Computed values

the (001) Te₂O₅ surface (space group P2₁) was studied in r²SCAN+D3, where its surface semilocal ionisation energy equals 7.64 eV and its surface semilocal electron affinity equals 5.16 eV. the (111) La₃YO₆ surface (space group Ia-3) was studied in r2SCAN, where its surface semilocal ionisation energy equals 5.27 eV and its surface semilocal electron affinity equals 1.77 eV. the (10-14) ordered Ba₀.₅Ca₀.₅Te surface (space group R-3m) was studied in r²SCAN+rVV10, where its surface semilocal ionisation energy equals 4.59 eV and its surface semilocal electron affinity equals 2.83 eV.